Calculated properties

Within r2SCAN+rVV10, Ca2Bi10O17 (space group P1) is found to have a volume of the conventional unit cell (Z = 1) of 483.7 Å³.
Rb2SnH6 (space group P-3m1) was studied in DFT (PBEsol), where its volume of the conventional unit cell equals 137.4 Å³ and its number of atoms in the cell equals 9.
K2SrCd2Te4 (space group C2/m, No. 12) was studied in DFT (r2SCAN), where its volume of the conventional unit cell equals 662.7 Å³ and its number of atoms in the cell equals 18.
Lu4Te5 (space group I4/m) was studied in DFT (r2SCAN), where its volume of the conventional unit cell (Z = 2) equals 538.4 Å³.
PbZnS2 (space group P3m1) was studied in optB88-vdW, where its volume of the conventional unit cell equals 109.1 Å³ and its number of formula units Z equals 1.
ZrTe5 (space group Cmcm, No. 63) was studied in rev-vdW-DF2, where its volume of the conventional unit cell equals 803.1 Å³ and its number of formula units Z equals 4.
Sc4Si2N (space group I4/mmm, No. 139) was studied in DFT (r2SCAN), where its volume of the conventional unit cell equals 252.7 Å³ and its number of atoms in the cell equals 14.
Within PET-MAD-S 1.6 (machine-learned potential), Al4GaP3As2 (space group Cm, No. 8) is found to have a volume of the conventional unit cell of 428.4 Å³ and a number of formula units Z of 2.
Within EAM (force field), Pd8Ag (space group I4/mmm, No. 139) is found to have a volume of the conventional unit cell (18 atoms) of 268.6 Å³.
Within DFT (r2SCAN), AgHg2AlS4 (space group Ama2) is found to have a volume of the conventional unit cell (Z = 4) of 760.4 Å³.
Sr2ZnGe3 (space group Cm, No. 8) was studied in DFT (r2SCAN) (remark: doubtful: it relaxed to a cell whose proportions differ from the given one's by over 8%), where its volume of the conventional unit cell equals 292.0 Å³, its number of atoms in the cell equals 12 and its volume per atom equals 24.33 Å³.
RuSi4P4 (space group P1, No. 1) was studied in BLYP, where its volume of the conventional unit cell equals 164.6 Å³ and its number of atoms in the cell equals 9.
Within r2SCAN+D3(BJ)+SOC, BaRh2Sn (space group Pmmn, No. 59) is found to have a volume of the conventional unit cell of 192.0 Å³, a number of atoms in the cell of 8 and a volume per atom of 24.00 Å³.
Mg2Zn2InNS4 (space group Pca2_1, No. 29) was studied in DFT (r2SCAN), where its volume of the conventional unit cell (40 atoms) equals 788.0 Å³ and its volume per atom equals 19.70 Å³.
InB3N4 (space group Cm) was studied in hybrid DFT (HSE06), where its volume of the conventional unit cell equals 137.3 Å³ and its number of formula units Z equals 2.
pyrite-type SiP2 (space group Pa-3, No. 205) was studied in TM, where its volume of the conventional unit cell equals 181.8 Å³, its number of formula units Z equals 4 and its volume per atom equals 15.15 Å³.
Within DFT (PBEsol), K4NiPdAs4 (space group C2/m, No. 12) is found to have a volume of the conventional unit cell (Z = 2) of 532.7 Å³ and a volume per atom of 26.63 Å³.
Within DFT (r2SCAN), ZrTi3N (space group Pm-3m, No. 221) is found to have a volume of the conventional unit cell of 76.15 Å³ and a number of formula units Z of 1.
K3H5P4O14 (space group C2/c) was studied in DFT (r2SCAN), where its volume of the conventional unit cell (104 atoms) equals 1308 Å³ and its volume per atom equals 12.58 Å³.
zinc-blende GaAs was studied in GFN1-xTB (tight binding), where its volume of the conventional unit cell equals 192.7 Å³, its number of formula units Z equals 4 and its volume per atom equals 24.09 Å³.
Mn3S4 (space group Fd-3m, No. 227) was studied in DFT (PBE) (remark: not the ground state), where its volume of the conventional unit cell (56 atoms) equals 1038 Å³.
Within BEEF-vdW, MgHfCuIn (space group Imm2, No. 44) is found to have a volume of the conventional unit cell (8 atoms) of 154.8 Å³.
Cu5Zn2Al (space group I4/mmm) was studied in DFT (PBEsol), where its volume of the conventional unit cell equals 194.1 Å³ and its number of formula units Z equals 2.
Within DFT (r2SCAN), Pd2Cu5Sn (space group P4/mmm) is found to have a volume of the conventional unit cell (8 atoms) of 108.5 Å³.